Al2O3, Sb migration by the interstitial mechanism, corundum, charge -1 by RPA+ on HSE06's orbitals (remark: In r2SCAN a form with the displaced host atom further from the guest, or the host further rearranged, lies up to 0.2 eV below the lowest compact form; this method missed its lab check) => migration energy for three-dimensional diffusion 1.11 eV
4H-SiC, vacancy-mediated B diffusion on the C sublattice, q=-1 by CCSD(T) embedded in RPA+ (remark: The region's orbitals weren't clearly set apart from the rest in both structures, so the two regions may not be alike; The program warned of embedding_orbital_count_uncertain; this method missed its lab check) => migration energy barrier Em within the (0 0 1) plane 4.15 eV
BaTbAgTe3 (Cmcm), Ag diffusing interstitially, ion charge: 1, path: the easiest by r²SCAN+rVV10 on a learned potential's paths => barrier height for migration 0.72 eV
hexagonal La2O3, O vacancy diffusion, q=+2 by CCSD(T) embedded in RPA+ (remark: not checked against measurements) => migration energy for a single jump over the shortest distance (2.89 Å) 0.81 eV
rock-salt CaS, Ca vacancy diffusion, q=-2 by r2SCAN meta-GGA (remark: not checked against measurements) => migration energy for a single jump over the shortest distance (4.03 Å) 1.90 eV
ZrO2, Mg migration by the vacancy mechanism, monoclinic, on Zr's site, paired with a vacancy of Zr, charge -6 by r2SCAN meta-GGA (remark: The guest and the vacancy have formal charges of one sign, so they may repel, and be kept together only by the definition; this method missed its lab check) => activation energy for migration along [0 0 1] 1.89 eV
polar orthorhombic HfO2, P diffusing interstitially, q=-1 by HSE06 hybrid DFT (remark: this method missed its lab check) => activation energy for migration along [1 0 0] 0.67 eV
ordered MgTe0.2Se0.8 (I-4m2), Mg vacancy diffusion, ion charge: 2, path: the easiest by HSE06 on a learned potential's paths => barrier height for migration 0.41 eV
Y3Al5O12 (Ia-3d), He migration by the interstitial mechanism, garnet, charge 0 by r2SCAN meta-GGA => migration barrier Em in the [1 -1 1] direction 1.14 eV, upper bound on the 3D migration barrier 1.39 eV
diamond-cubic C, Zr diffusing interstitially, q=0 by r2SCAN meta-GGA (remark: r2SCAN's barrier changed by +0.37 eV from the smaller supercell to the larger, so it may not be converged in the cell's size) => migration barrier in all three dimensions 3.29 eV
CdInPSe (R3m), Se diffusing interstitially, path: the easiest by HSE06 on a learned potential's paths => barrier height for migration 0.74 eV
rhombohedral LaAlO3, H diffusing interstitially, q=-1 by HSE06 hybrid DFT => 2D migration barrier in the (0 0 1) plane 1.04 eV